Calculated properties

r2SCAN run on dysprosium cobalt boride (DyCo2B2) (space group I4/mmm, no. 139) finished: field gradient Vzz (Co) = 1.34 ×10²¹ V/m², field gradient's asymmetry (Co) = 0.00, quadrupole coupling size (Co) = 13.6 MHz, highest NQR line (Co) = 2.91 MHz, field gradient Vzz (B) = 0.99 ×10²¹ V/m², field gradient's asymmetry (B) = 0.00
r2SCAN run on Na2Cr2AsS6 (space group C2/m) finished: field gradient Vzz (Na) = -0.43 ×10²¹ V/m², field gradient's asymmetry (Na) = 0.29, quadrupole coupling size (Na) = 1.09 MHz, highest NQR line (Na) = 0.550 MHz, field gradient Vzz (Cr) = 1.04 ×10²¹ V/m², field gradient's asymmetry (Cr) = 0.29
r2SCAN run on sodium gallium neptunium sulfide (Na3GaNp3S8) (space group R-3m, no. 166) finished: field gradient Vzz (Na) = -0.34 ×10²¹ V/m², field gradient's asymmetry (Na) = 0.28, quadrupole coupling size (Na) = 0.864 MHz, highest NQR line (Na) = 0.438 MHz, field gradient Vzz (Ga) = -0.62 ×10²¹ V/m², field gradient's asymmetry (Ga) = 0.00
r2SCAN run on tungsten molybdenum manganese boride (W2MoMn5B2) (space group P4/mbm, no. 127) finished: field gradient Vzz (B) = -0.65 ×10²¹ V/m², field gradient's asymmetry (B) = 0.25, quadrupole coupling size (B) = 0.640 MHz, highest NQR line (B) = 0.323 MHz
r2SCAN run on Ni-Pd-Au compound NiPd8Au2 (space group P-1, no. 2) finished: field gradient Vzz (Ni) = 2.11 ×10²¹ V/m², field gradient's asymmetry (Ni) = 0.42, quadrupole coupling size (Ni) = 8.28 MHz, highest NQR line (Ni) = 4.26 MHz
r2SCAN run on Ti-Au-Zn compound TiAuZn (space group P63/mmc, no. 194) finished: field gradient Vzz (Ti) = -4.51 ×10²¹ V/m², field gradient's asymmetry (Ti) = 0.05, quadrupole coupling size (Ti) = 27.0 MHz, highest NQR line (Ti) = 5.78 MHz, field gradient Vzz (Zn) = 6.78 ×10²¹ V/m², field gradient's asymmetry (Zn) = 0.02
r2SCAN+rVV10 run on LiBaInBr4 (space group P21/m) finished: field gradient Vzz (Li) = -0.028 ×10²¹ V/m², field gradient's asymmetry (Li) = 0.89, quadrupole coupling size (Li) = 0.027 MHz, highest NQR line (Li) = 0.015 MHz, field gradient Vzz (Ba) = -7.60 ×10²¹ V/m², field gradient's asymmetry (Ba) = 0.37
r2SCAN+rVV10 run on C11H11ClFeSi (space group Cc, no. 9) finished: field gradient Vzz (Fe) = 9.72 ×10²¹ V/m², field gradient's asymmetry (Fe) = 0.16, field gradient Vzz (Si) = 6.70 ×10²¹ V/m², field gradient's asymmetry (Si) = 0.62, field gradient Vzz (Cl) = 17.4 ×10²¹ V/m², field gradient's asymmetry (Cl) = 0.03
r2SCAN run on Y-Zn compound YZn4 (space group I4/mmm, no. 139) finished: field gradient Vzz (Y) = 3.41 ×10²¹ V/m², field gradient's asymmetry (Y) = 0.00
r2SCAN run on Sc2RuPt3Si4 (space group P-4m2) finished: field gradient Vzz (Sc) = 1.46 ×10²¹ V/m², field gradient's asymmetry (Sc) = 0.47, quadrupole coupling size (Sc) = 7.77 MHz, highest NQR line (Sc) = 1.63 MHz, field gradient's asymmetry (Ru) = 0.00
r2SCAN+U run on magnesium nickel oxide (Mg2Ni3O8) (space group C2/m, no. 12) finished: field gradient Vzz (Mg) = 1.18 ×10²¹ V/m², field gradient's asymmetry (Mg) = 0.99, quadrupole coupling size (Mg) = 5.70 MHz, highest NQR line (Mg) = 1.51 MHz
r2SCAN run on lanthanum aluminum arsenide (La5Al2As) (space group I4/mcm, no. 140) finished: field gradient Vzz (Al) = -1.53 ×10²¹ V/m², quadrupole coupling size (Al) = 5.43 MHz, highest NQR line (Al) = 1.63 MHz, field gradient Vzz (As) = -8.90 ×10²¹ V/m², field gradient's asymmetry (As) = 0.00
r2SCAN run on Ti2Zn2C (space group R-3m) finished: field gradient Vzz (Ti) = 2.52 ×10²¹ V/m², field gradient's asymmetry (Ti) = 0.00, quadrupole coupling size (Ti) = 15.1 MHz, highest NQR line (Ti) = 3.23 MHz, field gradient Vzz (Zn) = -4.64 ×10²¹ V/m², field gradient's asymmetry (Zn) = 0.00
r2SCAN run on scandium nickel arsenide (ScNi2As2) (space group P4/nmm, no. 129) finished: field gradient Vzz (Sc) = 1.03 ×10²¹ V/m², field gradient's asymmetry (Sc) = 0.00, quadrupole coupling size (Sc) = 5.46 MHz, highest NQR line (Sc) = 1.17 MHz
r2SCAN run on K2TlAcO4 (space group P2/m) finished: field gradient Vzz (Tl) = 11.8 ×10²¹ V/m², field gradient's asymmetry (Tl) = 0.33, field gradient Vzz (Ac) = 39.6 ×10²¹ V/m², field gradient's asymmetry (Ac) = 0.32
r2SCAN run on Rb2TiTeO6 (space group R3) finished: field gradient Vzz (Ti) = 0.49 ×10²¹ V/m², field gradient's asymmetry (Ti) = 0.00, quadrupole coupling size (Ti) = 2.95 MHz, highest NQR line (Ti) = 0.631 MHz, field gradient Vzz (Te) = -1.05 ×10²¹ V/m², field gradient's asymmetry (Te) = 0.00
r2SCAN run on zirconium rhodium germanide (Zr2RhGe) (space group Pmc21, no. 26) finished: field gradient Vzz (Rh) = 5.56 ×10²¹ V/m², field gradient's asymmetry (Rh) = 0.56, field gradient Vzz (Ge) = 1.94 ×10²¹ V/m², field gradient's asymmetry (Ge) = 0.45, quadrupole coupling size (Ge) = 9.21 MHz, highest NQR line (Ge) = 1.51 MHz
r2SCAN+U run on copper rhodium fluoride (Cu2RhF6) (space group Pnnm, no. 58) finished: field gradient Vzz (Cu) = -11.2 ×10²¹ V/m², field gradient's asymmetry (Cu) = 0.10, quadrupole coupling size (Cu) = 59.3 MHz, highest NQR line (Cu) = 29.7 MHz, field gradient Vzz (Rh) = 4.36 ×10²¹ V/m², field gradient's asymmetry (Rh) = 0.73
r2SCAN run on V-Ni-Pt compound VNi4Pt (space group P21/m, no. 11) finished: field gradient Vzz (V) = -1.21 ×10²¹ V/m², field gradient's asymmetry (V) = 0.29, quadrupole coupling size (V) = 1.52 MHz, highest NQR line (V) = 0.322 MHz
r2SCAN run on YMo2Si2C (space group P4/mmm) finished: field gradient Vzz (Si) = 0.35 ×10²¹ V/m², field gradient's asymmetry (Si) = 0.00, field gradient Vzz (C) = 2.77 ×10²¹ V/m², field gradient's asymmetry (C) = 0.00
r2SCAN run on Ca-Sc-Co compound CaScCo4 (space group F-43m, no. 216) finished: field gradient Vzz (Ca) = 0.00 ×10²¹ V/m², field gradient Vzz (Sc) = 0.00 ×10²¹ V/m², field gradient Vzz (Co) = -2.63 ×10²¹ V/m², field gradient's asymmetry (Co) = 0.00, quadrupole coupling size (Co) = 26.7 MHz, highest NQR line (Co) = 5.71 MHz
r2SCAN run on lithium strontium platinum nitride (LiSr2PtN2) (space group Pmmm, no. 47) finished: field gradient Vzz (Li) = -0.72 ×10²¹ V/m², field gradient's asymmetry (Li) = 0.13, quadrupole coupling size (Li) = 0.693 MHz, highest NQR line (Li) = 0.348 MHz, field gradient Vzz (Sr) = 8.67 ×10²¹ V/m², field gradient's asymmetry (Sr) = 0.16
r2SCAN run on palladium selenide (Pd4Se) (space group P-421c, no. 114) finished: field gradient Vzz (Se) = 2.36 ×10²¹ V/m², field gradient's asymmetry (Se) = 0.00
r2SCAN+rVV10 run on Ba6Sb2I3Cl (space group C2/m, no. 12) finished: field gradient Vzz (Sb) = -3.42 ×10²¹ V/m², field gradient's asymmetry (Sb) = 0.60, quadrupole coupling size (Sb) = 45.0 MHz, highest NQR line (Sb) = 12.7 MHz, field gradient Vzz (Cl) = -1.85 ×10²¹ V/m², field gradient's asymmetry (Cl) = 0.06
r2SCAN run on Sr-Rh-Pd-Ga compound Sr2Rh3PdGa4 (space group P-4m2, no. 115) finished: field gradient Vzz (Sr) = -0.68 ×10²¹ V/m², field gradient's asymmetry (Sr) = 0.45, quadrupole coupling size (Sr) = 5.00 MHz, highest NQR line (Sr) = 0.820 MHz, field gradient Vzz (Pd) = 9.61 ×10²¹ V/m², field gradient's asymmetry (Pd) = 0.00
r2SCAN run on chromium manganese cobalt silicide (CrMn4Co10Si5) (space group R-3m, no. 166) finished: field gradient Vzz (Cr) = -0.88 ×10²¹ V/m², field gradient's asymmetry (Cr) = 0.00, quadrupole coupling size (Cr) = 3.20 MHz, highest NQR line (Cr) = 1.60 MHz
r2SCAN+rVV10 run on C12H10N2NiO4 (space group C2/c, no. 15) finished: field gradient Vzz (N) = -7.03 ×10²¹ V/m², field gradient's asymmetry (N) = 0.23, quadrupole coupling size (N) = 3.47 MHz, highest NQR line (N) = 2.80 MHz, field gradient Vzz (Ni) = 1.34 ×10²¹ V/m², field gradient's asymmetry (Ni) = 0.03
r2SCAN run on Mo-Ga-Al compound MoGaAl (space group P-1, no. 2) finished: field gradient Vzz (Mo) = 3.89 ×10²¹ V/m², field gradient's asymmetry (Mo) = 0.99, quadrupole coupling size (Mo) = 2.07 MHz, highest NQR line (Mo) = 0.549 MHz, field gradient Vzz (Ga) = 5.98 ×10²¹ V/m², field gradient's asymmetry (Ga) = 0.89
r2SCAN run on LaHf2F11 (space group Ibam) finished: field gradient Vzz (La) = 7.68 ×10²¹ V/m², field gradient's asymmetry (La) = 0.44, quadrupole coupling size (La) = 38.2 MHz, highest NQR line (La) = 8.03 MHz, field gradient Vzz (Hf) = -14.8 ×10²¹ V/m², field gradient's asymmetry (Hf) = 0.55
r2SCAN+rVV10 run on potassium bismuth fluoride (K4BiF) (space group Cmcm, no. 63) finished: field gradient Vzz (Bi) = -12.1 ×10²¹ V/m², field gradient's asymmetry (Bi) = 0.38, quadrupole coupling size (Bi) = 123 MHz, highest NQR line (Bi) = 20.3 MHz, field gradient Vzz (F) = 1.44 ×10²¹ V/m², field gradient's asymmetry (F) = 0.31
r2SCAN run on Sc4Nb2Si3C3 (space group C2/c, no. 15) finished: field gradient Vzz (Nb) = 2.05 ×10²¹ V/m², field gradient's asymmetry (Nb) = 0.52, quadrupole coupling size (Nb) = 15.9 MHz, highest NQR line (Nb) = 2.58 MHz
r2SCAN+rVV10 run on barium bismuth arsenide (BaBiAs) (space group C2/m, no. 12) finished: field gradient Vzz (Ba) = -5.43 ×10²¹ V/m², field gradient's asymmetry (Ba) = 0.52, quadrupole coupling size (Ba) = 31.0 MHz, highest NQR line (Ba) = 16.2 MHz, field gradient Vzz (Bi) = -47.8 ×10²¹ V/m², field gradient's asymmetry (Bi) = 0.71